With HSE06 hybrid DFT, we obtain for a zinc interstitial in wurtzite zinc(II) selenide (remark: further charges may be stable) a transition level above valence band (+2/+1) of 1.48 eV, a transition level below conduction band (+2/+1) of 0.98 eV, a transition level above valence band (+1/0) of 1.88 eV and a transition level below conduction band (+1/0) of 0.57 eV.
With r2SCAN meta-GGA, we obtain for a hafnium–oxygen divacancy (Vac_Hf–Vac_O) in ordered Hf0.5Zr0.5O2 in Pc (ordered mixed crystal) (remark: the host may rearrange around v_Hf–v_O(0)) a transition level above valence band (0/-2) of 0.63 eV.
Calculations on aluminum substituting for beryllium in Be1 Cd3 S4 in P-43m with r2SCAN with HSE06 band edges yield a transition level above valence band (+1/0) of 2.72 eV and a transition level below conduction band (+1/0) of 0.04 eV.
Calculations on the tin–zirconium complex (Sn_Ga–Zr_Ga) in β-gallia in C2/m with PBE0 (remark: at or just beyond a band edge in HSE06) yield a transition level above valence band (+2/0) of 4.68 eV and a transition level below conduction band (+2/0) of 0.22 eV.
With HSE06 hybrid DFT, we obtain for an oxygen interstitial in pseudowollastonite-type strontium metasilicate (remark: further charges may be stable) a transition level above valence band (+1/0) of 0.74 eV, a transition level below conduction band (+1/0) of 5.68 eV, a transition level above valence band (0/-2) of 3.17 eV and a transition level below conduction band (0/-2) of 3.25 eV.
With HSE06 hybrid DFT, we obtain for tin substituting for indium in As4 Hg1 In4 Se1 in R3m (at (0, 0, 0.4), Wyckoff 3a) a transition level above valence band (+1/0) of 0.30 eV and a transition level below conduction band (+1/0) of 0.00 eV.
With HSE06 hybrid DFT, we obtain for a sulfur vacancy defect in ordered Cd0.5Zn0.5S in Pmc2_1 (at (0, 0.18, 0.39), Wyckoff 2a) (remark: further charges may be stable) a transition level above valence band (+2/0) of 1.36 eV and a transition level below conduction band (+2/0) of 1.25 eV.
Calculations on thallium substituting for lead in galena (lead sulphide) in Fm-3m with r2SCAN+rVV10 with HSE06 band edges yield a transition level above valence band (0/-1) of 0.00 eV and a transition level below conduction band (0/-1) of 0.80 eV.
With HSE06 hybrid DFT, we obtain for the antimony–vacancy complex (Sb_Si–Vac_Ge) in zinc blende Si0.5Ge0.5 (ordered mixed crystal) (remark: Sb_Si–v_Ge(0) can rearrange into a lower defect; Sb_Si–v_Ge(-1) can rearrange into a lower defect; Sb_Si–v_Ge can rearrange into a lower defect) a transition level above valence band (0/-1) of 0.31 eV and a transition level below conduction band (0/-1) of 0.79 eV.
With r2SCAN+rVV10 with HSE06 band edges, we obtain for erbium substituting for calcium in Ac1 Ag1 Ca1 Te3 in P2_1/m (remark: 4f levels left out) a transition level above valence band (+1/0) of 1.45 eV and a transition level below conduction band (+1/0) of 0.03 eV.
Calculations on O vacancy in MgTa2O6 in P42/mnm (site 8j at 0.3 0.3 0.32) with DD-RSH-CAM (remark: further charges may be stable) yield a transition level above valence band (+2/+1) of 4.55 eV, a transition level below conduction band (+2/+1) of 1.00 eV, a transition level above valence band (+1/0) of 4.85 eV and a transition level below conduction band (+1/0) of 0.70 eV.
Calculations on a tellurium vacancy defect in ordered MgTe0.25Se0.75 in R3m with DD-RSH-CAM (remark: further charges may be stable) yield a transition level above valence band (+2/0) of 1.44 eV, a transition level below conduction band (+2/0) of 1.79 eV, a transition level above valence band (0/-1) of 3.10 eV and a transition level below conduction band (0/-1) of 0.13 eV.
With DD-RSH-CAM, we obtain for lithium substituting for magnesium in ordered Mg0.25Cd0.75S in P-43m a transition level above valence band (+1/-1) of 1.03 eV and a transition level below conduction band (+1/-1) of 2.36 eV.
With r2SCAN with HSE06 band edges, we obtain for molybdenum substituting for silicon in 3C-carborundum in F-43m a transition level above valence band (+2/+1) of 0.89 eV, a transition level below conduction band (+2/+1) of 1.34 eV, a transition level above valence band (+1/0) of 1.45 eV and a transition level below conduction band (+1/0) of 0.78 eV.
Calculations on a phosphorus vacancy defect in Ba1 P2 Si2 in P4_2mc with HSE06 hybrid DFT yield a transition level above valence band (+1/0) of 0.60 eV, a transition level below conduction band (+1/0) of 0.74 eV, a transition level above valence band (0/-1) of 0.85 eV and a transition level below conduction band (0/-1) of 0.49 eV.
With PBE0, we obtain for the fluorine–vacancy complex (F_O–Vac_Be) in wurtzite beryllia a transition level above valence band (+2/+1) of 0.62 eV, a transition level above valence band (+1/0) of 1.54 eV, a transition level above valence band (0/-1) of 2.17 eV and a transition level above valence band (-1/-3) of 9.51 eV.